Simulation summary

| crystal | symmetry | theory | result |
|---|---|---|---|
| AgMg₅Se₆ | C2/m | r²SCAN | electrons per atom (filled shells, Ag 4d) 9.7; band centre from the Fermi level (filled shells, Ag 4d) -3.63 eV; electrons per atom (filled shells, Se 4p) 5.3; band centre from the Fermi level (filled shells, Se 4p) -2.34 eV |
| La6As5Te | C2/m | r2SCAN+rVV10 | electrons per atom (filled shells, La 5d) 1.9; electrons per atom (filled shells, La 4f) 0.2; band centre from the Fermi level (filled shells, La 4f) -1.99 eV; electrons per atom (filled shells, As 4s) 1.5; band centre from the Fermi level (filled shells, As 4s) -10.24 eV; electrons per atom (filled shells, As 4p) 3.8 |
| TaPd5P | P4/mmm | r²SCAN | electrons per atom (filled shells, Ta 5d) 3.6; band centre from the Fermi level (filled shells, Ta 5d) -3.83 eV; electrons per atom (filled shells, Pd 4d) 9.2; band centre from the Fermi level (filled shells, Pd 4d) -4.12 eV; electrons per atom (filled shells, P 3p) 3.6; band centre from the Fermi level (filled shells, P 3p) -5.34 eV |
| Sr₆MnO₈ | Fm3̄m | r2SCAN+U | electrons per atom (filled shells, Mn 3d) 4.8; band centre from the valence band top (filled shells, Mn 3d) -3.20 eV; electrons per atom (filled shells, O 2p) 5.3; band centre from the valence band top (filled shells, O 2p) -1.26 eV |
| W₂AlB | P6₃/mmc | r²SCAN | electrons per atom (filled shells, W 5d) 5.0; band centre from the Fermi level (filled shells, W 5d) -3.56 eV; electrons per atom (filled shells, Al 3p) 2.2; band centre from the Fermi level (filled shells, Al 3p) -3.95 eV; electrons per atom (filled shells, B 2p) 2.5; band centre from the Fermi level (filled shells, B 2p) -4.81 eV |
| Ti₂Ni₂Ga | P4₂/mnm | r²SCAN | electrons per atom (filled shells, Ga 4p) 2.7; band centre from the Fermi level (filled shells, Ga 4p) -3.07 eV |
| TcOF₂ | Pnna | r²SCAN | electrons per atom (filled shells, Tc 4d) 4.7; band centre from the valence band top (filled shells, Tc 4d) -3.88 eV; electrons per atom (filled shells, O 2p) 4.7; band centre from the valence band top (filled shells, O 2p) -4.78 eV; electrons per atom (filled shells, F 2p) 5.5; band centre from the valence band top (filled shells, F 2p) -5.97 eV |
| CaNi₂RuGa₄ | R3̄m | r²SCAN | electrons per atom (filled shells, Ni 3d) 8.9; band centre from the Fermi level (filled shells, Ni 3d) -2.06 eV; electrons per atom (filled shells, Ru 4d) 7.5; band centre from the Fermi level (filled shells, Ru 4d) -2.62 eV; electrons per atom (filled shells, Ga 4s) 1.2; band centre from the Fermi level (filled shells, Ga 4s) -6.84 eV |
| Tl2CeGeS4 | P2/m | r2SCAN+rVV10 | electrons per atom (filled shells, Tl 6s) 1.9; band centre from the valence band top (filled shells, Tl 6s) -4.55 eV; electrons per atom (filled shells, Tl 6p) 0.9; electrons per atom (filled shells, Ce 5d) 2.1; electrons per atom (filled shells, Ce 4f) 1.0; band centre from the valence band top (filled shells, Ce 4f) -1.41 eV |
| SrMgSb2 | P4/nmm | r2SCAN+rVV10 | electrons per atom (filled shells, Sb 5s) 1.8; band centre from the Fermi level (filled shells, Sb 5s) -9.17 eV; electrons per atom (filled shells, Sb 5p) 4.3; band centre from the Fermi level (filled shells, Sb 5p) -2.39 eV |
| C14H9O10S2Yb | P-1 | r2SCAN+rVV10 | electrons per atom (filled shells, Yb 5d) 1.2; band centre from the valence band top (filled shells, Yb 5d) -3.93 eV; electrons per atom (filled shells, Yb 4f) 13; band centre from the valence band top (filled shells, Yb 4f) -1.37 eV; electrons per atom (filled shells, H 1s) 0.6; band centre from the valence band top (filled shells, H 1s) -5.60 eV |
| LaNi₃Ga | Imma | r²SCAN | electrons per atom (filled shells, La 5d) 2.2; band centre from the Fermi level (filled shells, La 5d) -2.61 eV; electrons per atom (filled shells, La 4f) 0.2; band centre from the Fermi level (filled shells, La 4f) -1.77 eV; electrons per atom (filled shells, Ni 3d) 8.9; band centre from the Fermi level (filled shells, Ni 3d) -2.00 eV |
| NbGaGe | Cmcm | r²SCAN | electrons per atom (filled shells, Ge 4s) 1.3; band centre from the Fermi level (filled shells, Ge 4s) -9.49 eV; electrons per atom (filled shells, Ge 4p) 2.6; band centre from the Fermi level (filled shells, Ge 4p) -4.25 eV |
| Ag₄Au₄Ga | I4/mmm | r²SCAN | electrons per atom (filled shells, Ag 4d) 9.8; band centre from the Fermi level (filled shells, Ag 4d) -4.88 eV; electrons per atom (filled shells, Au 5d) 9.8; band centre from the Fermi level (filled shells, Au 5d) -4.44 eV; electrons per atom (filled shells, Ga 4s) 1.5; band centre from the Fermi level (filled shells, Ga 4s) -6.54 eV |
| CaLaCuSi3 | Fmmm | r²SCAN | electrons per atom (filled shells, La 5d) 2.3; band centre from the Fermi level (filled shells, La 5d) -2.32 eV; electrons per atom (filled shells, La 4f) 0.1; band centre from the Fermi level (filled shells, La 4f) -2.15 eV; electrons per atom (filled shells, Cu 3d) 9.7; band centre from the Fermi level (filled shells, Cu 3d) -3.65 eV |
| YNiRh2Ga4 | R-3m | r²SCAN | electrons per atom (filled shells, Ga 4s) 1.1; band centre from the Fermi level (filled shells, Ga 4s) -7.28 eV; electrons per atom (filled shells, Ga 4p) 2.2; band centre from the Fermi level (filled shells, Ga 4p) -3.81 eV |
| Rb7N12Se | R-3 | r²SCAN | electrons per atom (filled shells, Rb 4p) 6.0; band centre from the Fermi level (filled shells, Rb 4p) -13.19 eV; electrons per atom (filled shells, N 2p) 3.3; band centre from the Fermi level (filled shells, N 2p) -7.68 eV; electrons per atom (filled shells, Se 4p) 5.4; band centre from the Fermi level (filled shells, Se 4p) -2.12 eV |
| TaCr₃Ga₂C₂ | P3m1 | r²SCAN | electrons per atom (filled shells, Ta 5d) 3.9; band centre from the Fermi level (filled shells, Ta 5d) -3.42 eV; electrons per atom (filled shells, Cr 3d) 5.0; band centre from the Fermi level (filled shells, Cr 3d) -2.58 eV; electrons per atom (filled shells, Ga 4s) 1.2; band centre from the Fermi level (filled shells, Ga 4s) -6.43 eV |
| Rb₂TiI₄Cl₂ | C2/m | r2SCAN+rVV10 | electrons per atom (filled shells, Cl 3p) 5.5; band centre from the valence band top (filled shells, Cl 3p) -2.82 eV |
| Rb₃PaF₈ | I4/mmm | r²SCAN | electrons per atom (filled shells, Rb 4p) 6.0; band centre from the valence band top (filled shells, Rb 4p) -6.51 eV; electrons per atom (filled shells, Pa 6d) 1.3; band centre from the valence band top (filled shells, Pa 6d) -2.36 eV; electrons per atom (filled shells, Pa 5f) 1.3; band centre from the valence band top (filled shells, Pa 5f) -1.33 eV |
| BaAlCr₂O₈ | P1 | r2SCAN+U | electrons per atom (filled shells, Ba 5p) 5.9; band centre from the valence band top (filled shells, Ba 5p) -12.50 eV; electrons per atom (filled shells, Al 3p) 0.6; band centre from the valence band top (filled shells, Al 3p) -6.54 eV; electrons per atom (filled shells, Cr 3d) 3.9; band centre from the valence band top (filled shells, Cr 3d) -5.75 eV |
| K₂NaUBr₆ | P2₁/c | r2SCAN+U | electrons per atom (filled shells, K 3p) 6.0; band centre from the valence band top (filled shells, K 3p) -14.16 eV; electrons per atom (filled shells, U 6d) 1.7; electrons per atom (filled shells, U 5f) 3.2; band centre from the valence band top (filled shells, U 5f) -0.09 eV; electrons per atom (filled shells, Br 4p) 5.5 |
| gamma1-Cr₅Al₈ | - | r²SCAN | electrons per atom (filled shells, Cr 3d) 5.2; band centre from the Fermi level (filled shells, Cr 3d) -2.31 eV; electrons per atom (filled shells, Al 3p) 2.3; band centre from the Fermi level (filled shells, Al 3p) -3.97 eV |
| SrNi₂(PO₄)₂·2H₂O | C2/m | r2SCAN+U | electrons per atom (filled shells, O 2p) 5.1; band centre from the valence band top (filled shells, O 2p) -3.49 eV |